At the PET-MAD-S 1.6 (machine-learned potential) level, rock-salt cesium chloride shows a cell volume V of 341.2 Å³ and a number of formula units Z of 4.

According to HSEsol, Sr₄Sb₂Se (#139) has a volume of the unit cell of 530.6 Å³, a number of formula units Z of 2 and a volume per atom of 37.90 Å³.

According to PET-OMat-S (machine-learned potential), RbKZn₂P₂ (#164) has a unit-cell volume of 156.0 Å³ and a number of formula units Z of 1.

According to OFR2, InAlPSb (#160) has a unit cell volume (hexagonal axes) of 646.3 Å³, a number of formula units Z of 6 and a volume per atom of 26.93 Å³.

At the MACE-MPA-0 (machine-learned potential) level, K (Im-3m) shows a cell volume (2 atoms) of 149.6 Å³.

At the r2SCAN level, LaNi₃In₂ (#191) shows a conventional cell volume (Z = 3) of 324.2 Å³.

At the optPBE-vdW level, YPt₅ (#216) shows a unit cell volume (24 atoms) of 431.1 Å³.

At the HSE06 level, SrGeS₂O₈ (#166) shows a conventional cell volume (hexagonal axes) of 451.4 Å³ and a number of atoms in the cell of 36.

According to BLYP, Na2Zn3(SeO3)4 (C2/c) has a unit cell volume (84 atoms) of 1351 Å³.

According to r2SCAN, Sc₁₁Cu₄In₉ (#65) has a unit cell volume of 983.0 Å³ and a number of formula units Z of 2.

According to MACE-MPA-0 (machine-learned potential), Pd3AuBiSn (P3m1) has a conventional cell volume of 113.3 Å³ and a number of formula units Z of 1.

At the r2SCAN level, Ca2AlTaO6 (Fm-3m) shows a unit cell volume (40 atoms) of 451.0 Å³ and a volume per atom of 11.27 Å³.

According to HSE12s, Ta4Ru2NiAl9 (P4mm) has a unit-cell volume of 240.8 Å³ and a number of atoms in the cell of 16.

According to HSE06, Ba₂Rh₂Si₅Ge (#38) has a cell volume V of 387.6 Å³, a number of formula units Z of 2 and a volume per atom of 19.38 Å³.

At the r2SCAN+rVV10 level, LiHgSbS₃ (#9) shows a volume of the conventional unit cell (24 atoms) of 543.8 Å³.

According to r2SCAN, V₇Rh (#139) has a cell volume of 211.4 Å³ and a number of atoms in the cell of 16.